At the DFT (r2SCAN) level, double perovskite Ba2DySbO6 shows an ω_max of 764 1/cm, an average phonon frequency ⟨ω⟩ of 291 1/cm, a TD derived from the average phonon frequency of 559 K and a maximum phonon gap of 116 1/cm.